According to N12, Tl2PbI4 (C2/m) has a unit cell volume of 622.3 Å³, a number of formula units Z of 2 and a volume per atom of 44.45 Å³.
According to DFT-r2SCAN, Ba5Sc2NbO9Br2 (P4mm) has a unit cell volume (Z = 1) of 345.4 Å³.
At the DFT-r2SCAN level, lead sulphate (Pnma) shows a unit cell volume (24 atoms) of 350.6 Å³.
According to r²SCAN+U+rVV10, Rb3MoCl6 (P-31c) has a unit cell volume (Z = 2) of 702.6 Å³.
According to DFT-PBEsol, In8Ge2Sb4SeS (Amm2) has a unit cell volume (32 atoms) of 1008 Å³.
At the DFT-PBEsol level, AuIn5S4Se4 (P-42m) shows a unit cell volume (14 atoms) of 366.8 Å³.
According to r²SCAN+rVV10, C20H22Mo2N2O8 (P-1) has a unit cell volume of 515.7 Å³, a number of atoms in the cell of 54 and a volume per atom of 9.550 Å³.
At the DFT-PBEsol level, Zr3PtNiAgAl3 (P-62m) shows a unit cell volume (Z = 2) of 308.5 Å³ and a volume per atom of 17.14 Å³.
According to DFT-r2SCAN, In2MoO3 (P1) has a unit cell volume of 821.9 Å³ and a number of formula units Z of 9.
According to r²SCANh, Zn2Ge2AsP3 (C2) has a unit cell volume of 327.2 Å³ and a number of formula units Z of 2.
At the DFT-r2SCAN level, In4LaCd (P4/mmm) shows a unit cell volume (Z = 1) of 160.1 Å³ and a volume per atom of 26.68 Å³.
According to DFT (LDA), cubic Heusler Mn3Ga has a unit cell volume of 177.7 Å³, a number of formula units Z of 4 and a volume per atom of 11.10 Å³.
At the DFT (LDA) level, PbSnSe2 (P4/mmm) shows a unit cell volume of 106.1 Å³ and a number of formula units Z of 1.
At the DFT (LDA) level, TlGaSSe (P63mc) shows a unit cell volume of 195.5 Å³ and a number of formula units Z of 2.
At the DFT-r2SCAN level, In5P3AsSb (R3m) shows a unit cell volume (hexagonal axes, 30 atoms) of 842.3 Å³.
At the rigid-ion Morse (force field) level, SnSi2O6 (C2) shows a unit cell volume of 266.8 Å³ and a number of atoms in the cell of 18.
At the optB88-vdW level, BiSbSe2Te (R3m) shows a unit cell volume (hexagonal axes) of 469.9 Å³, a number of atoms in the cell of 15 and a volume per atom of 31.33 Å³.
At the rVV10 level, Sb2S3 (P-1) shows a unit cell volume (20 atoms) of 571.6 Å³.
At the r²SCAN+rVV10 level, K5Cu2Cd4W4Te8Cl15 (R3) shows a unit cell volume (hexagonal axes, Z = 3) of 2942 Å³ and a volume per atom of 25.81 Å³.
At the PBE+D3(BJ) level, ZnIn6GeN8 (P3m1) shows a unit cell volume (16 atoms) of 234.5 Å³ and a volume per atom of 14.66 Å³.
At the r²SCAN+rVV10 level, Li2Ca3N6 (P63/mcm) shows a unit cell volume (Z = 2) of 268.0 Å³.
At the N12 level, InS (Pnnm) shows a unit cell volume (8 atoms) of 197.3 Å³.
According to DFT-PBEsol, VMoN2 (Pnnm) has a unit cell volume of 73.09 Å³, a number of formula units Z of 2 and a volume per atom of 9.137 Å³.
At the BEEF-vdW level, RuW3CN3 (P-6m2) shows a unit cell volume of 83.05 Å³, a number of formula units Z of 1 and a volume per atom of 10.38 Å³.